1. ZnCr2Se4 (Fd-3m): r2SCAN+rVV10 cell volume (56 atoms) 1154 Å³
2. hexagonal Nb4C2BiAs (P-6m2): DFT (r2SCAN) unit cell volume (8 atoms) 124.3 Å³
3. rhombohedral AgZnIn2 (R-3m): PET-OMAD-S (machine-learned potential) cell volume V (hexagonal axes) 240.6 Å³, number of formula units Z 3, volume per atom 20.05 Å³
4. rhombohedral MnTiF6 (R-3): hybrid DFT (HSE06) unit cell volume (hexagonal axes, Z = 3) 377.3 Å³
5. monoclinic Rb2NaUI6 (P2_1/c): r2SCAN+U conventional cell volume (Z = 2) 903.0 Å³
6. monoclinic MnCl2 (C2/m): vdW-DF-cx cell volume V 133.9 Å³, number of formula units Z 2
7. orthorhombic TiPdGe (Pnma): DFT (r2SCAN) cell volume V (12 atoms) 185.6 Å³
8. cubic Y12Ni6Pb (Im-3): r2SCAN+rVV10 conventional cell volume (38 atoms) 915.0 Å³
9. tetragonal Pt2InSn (P4/mmm): DFT-PBEsol conventional cell volume 71.46 Å³, number of atoms in the cell 4
10. hexagonal MgSc2C2 (P-6m2): DFT (r2SCAN) cell volume 78.35 Å³, number of formula units Z 1
11. tetragonal SrMgZn2Ga (I4mm): DFT (r2SCAN) cell volume V (Z = 2) 221.8 Å³
12. orthorhombic Ta5Al6 (Cmmm): PET-MAD-S 1.6 (machine-learned potential) volume of the unit cell 358.3 Å³, number of atoms in the cell 22